DFT results

LiYSe2 (space group R-3m) | r2SCAN | electron–LO-phonon coupling constant αe: 1.61 | polaronic binding energy of a conduction electron: 57 meV | electron polaron effective mass: 0.64 m_e | dimensionless Fröhlich hole–phonon coupling constant: 2.70 | stabilisation energy of the hole polaron: 96 meV | ⟨ħω_LO⟩: 35 meV
monoclinic PSe (space group P2_1/c, monoclinic) | r2SCAN+rVV10 and r2SCAN | electron–LO-phonon coupling constant αe: 0.281 | polaronic binding energy of a conduction electron: 8.8 meV | electron polaron effective mass: 0.94 m_e | ⟨ħω_LO⟩: 32 meV
Y4N2Se2S (space group C2/m) | r2SCAN | electron–LO-phonon coupling constant αe: 1.72 | polaronic binding energy of a conduction electron: 77 meV | electron polaron effective mass: 1.2 m_e | dimensionless Fröhlich hole–phonon coupling constant: 1.72 | stabilisation energy of the hole polaron: 78 meV | h⁺ polaron eff. mass: 1.3 m_e
trigonal Nb4O15Sr5 (space group P-3c1, trigonal) | r2SCAN | electron–LO-phonon coupling constant αe: 4.33 | polaronic binding energy of a conduction electron: 292 meV | ⟨ħω_LO⟩: 64 meV
tetragonal AgGaS4Zn2 (space group I-42m, tetragonal) | r2SCAN | electron–LO-phonon coupling constant αe: 0.468 | polaronic binding energy of a conduction electron: 19 meV | electron polaron effective mass: 0.21 m_e | dimensionless Fröhlich hole–phonon coupling constant: 1.12 | stabilisation energy of the hole polaron: 45 meV | ⟨ħω_LO⟩: 40 meV
orthorhombic ordered Ge0.5Si0.5 (space group Pmma, orthorhombic) | r2SCAN | electron–LO-phonon coupling constant αe: 0.002 | polaronic binding energy of a conduction electron: 0.029 meV | electron polaron effective mass: 0.45 m_e | dimensionless Fröhlich hole–phonon coupling constant: 0.001 | stabilisation energy of the hole polaron: 0.017 meV | h⁺ polaron eff. mass: 0.17 m_e
Ba3PdSn2O9 (space group P-3m1) | r2SCAN | electron–LO-phonon coupling constant αe: 1.09 | polaronic binding energy of a conduction electron: 60 meV | electron polaron effective mass: 0.57 m_e | ⟨ħω_LO⟩: 55 meV
trigonal Al2La6S14Si (space group P3, trigonal) | r2SCAN | electron–LO-phonon coupling constant αe: 1.98 | polaronic binding energy of a conduction electron: 69 meV | electron polaron effective mass: 1.3 m_e | dimensionless Fröhlich hole–phonon coupling constant: 1.94 | stabilisation energy of the hole polaron: 69 meV | h⁺ polaron eff. mass: 1.3 m_e
SrHf2F10 (space group C2/c) | r2SCAN | electron–LO-phonon coupling constant αe: 13.5 | dimensionless Fröhlich hole–phonon coupling constant: 17.7 | ⟨ħω_LO⟩: 41 meV
Sr2CaTeO6 (space group P21/c) | r2SCAN | electron–LO-phonon coupling constant αe: 2.48 | polaronic binding energy of a conduction electron: 147 meV | electron polaron effective mass: 0.87 m_e | ⟨ħω_LO⟩: 57 meV
triclinic ordered SrHf0.25Zr0.75O3 (space group P-1, triclinic) | r2SCAN | electron–LO-phonon coupling constant αe: 2.55 | polaronic binding energy of a conduction electron: 193 meV | electron polaron effective mass: 1.3 m_e | ⟨ħω_LO⟩: 73 meV
monoclinic Ga2Se2Te2Zn (space group C2, monoclinic) | r2SCAN+rVV10 and r2SCAN | electron–LO-phonon coupling constant αe: 0.353 | polaronic binding energy of a conduction electron: 9.4 meV | electron polaron effective mass: 0.23 m_e | dimensionless Fröhlich hole–phonon coupling constant: 0.518 | stabilisation energy of the hole polaron: 14 meV | h⁺ polaron eff. mass: 0.33 m_e
Sr2CaTe3 (space group P-3m1) | r2SCAN+rVV10 and r2SCAN | electron–LO-phonon coupling constant αe: 1.30 | polaronic binding energy of a conduction electron: 30 meV | electron polaron effective mass: 0.46 m_e | dimensionless Fröhlich hole–phonon coupling constant: 1.46 | stabilisation energy of the hole polaron: 34 meV | h⁺ polaron eff. mass: 0.70 m_e
orthorhombic Ba2Bi2Mg (space group Cmc2_1, orthorhombic) | r2SCAN+rVV10 and r2SCAN | electron–LO-phonon coupling constant αe: 0.407 | polaronic binding energy of a conduction electron: 6.4 meV | electron polaron effective mass: 0.14 m_e | dimensionless Fröhlich hole–phonon coupling constant: 0.680 | stabilisation energy of the hole polaron: 11 meV | h⁺ polaron eff. mass: 0.34 m_e
monoclinic CuGa5S8 (space group C2, monoclinic) | r2SCAN | electron–LO-phonon coupling constant αe: 0.548 | polaronic binding energy of a conduction electron: 20 meV | electron polaron effective mass: 0.28 m_e | ⟨ħω_LO⟩: 37 meV
monoclinic As2HfO7 (space group C2/c, monoclinic) | r2SCAN | electron–LO-phonon coupling constant αe: 2.32 | polaronic binding energy of a conduction electron: 155 meV | electron polaron effective mass: 0.84 m_e | ⟨ħω_LO⟩: 65 meV